DFT results

- V2CoIn (Immm): DFT (r2SCAN) cell volume (Z = 2) 111.9 Å³, volume per atom 13.98 Å³
- VWN (P4/nmm): PET-MAD-S 1.6 (machine-learned potential) volume of the conventional unit cell 65.92 Å³, number of formula units Z 2
- Li2Mn2(SO4)3 (Cm): r²SCAN+U unit cell volume (Z = 2) 474.2 Å³
- rhombohedral Sb (R-3m): CHGNet 0.3.0 (machine-learned potential) (remark: doubtful: it relaxed to a cell whose proportions differ from the given one's by over 8%) conventional cell volume (hexagonal axes, 6 atoms) 184.3 Å³
- MnOs (Pm-3m): DFT (r2SCAN) volume of the conventional unit cell 26.90 Å³, number of formula units Z 1, volume per atom 13.45 Å³
- CdPbCl$_{6}$ (R$\bar{3}$): SevenNet-0+D3(BJ) (machine-learned potential) unit cell volume (hexagonal axes) 622.7 Å³, number of atoms in the cell 24
- fcc Cs: DFT (PBEsol) (remark: doubtful) volume of the unit cell 438.0 Å³, number of atoms in the cell 4
- MgCd$_{2}$C$_{3}$N$_{6}$ (C2/m): DFT (PBEsol) cell volume (Z = 2) 295.5 Å³
- beta-ThCl$_{4}$: DFT (PBEsol) volume of the unit cell 535.0 Å³, number of formula units Z 4, volume per atom 26.75 Å³
- WMoO6 (P-1): r²SCAN+rVV10 cell volume V (16 atoms) 206.1 Å³
- LaPd2In (R-3m): hybrid DFT (HSE06) unit-cell volume (hexagonal axes) 268.4 Å³, number of atoms in the cell 12
- AsTe$_{3}$ (R$\bar{3}$m): r²SCAN+rVV10 unit cell volume (hexagonal axes) 341.0 Å³, number of atoms in the cell 12, volume per atom 28.42 Å³
- Zr$_{4}$PtSi$_{4}$ (Amm2): DFT (r2SCAN) volume of the conventional unit cell (36 atoms) 621.0 Å³
- CuAu-I-type MnIr: DFT (r2SCAN) conventional cell volume (2 atoms) 27.10 Å³
- K2EuCdBiSb (I212121): SevenNet-l3i5 (machine-learned potential) unit cell volume (24 atoms) 902.8 Å³
- Zr2FePtAs2 (I-42d): hybrid DFT (HSE06) volume of the conventional unit cell (Z = 4) 424.7 Å³